Computed values

1. AsIn3Se6 [P-1]: r2SCAN+rVV10 energy of formation -0.51 eV per atom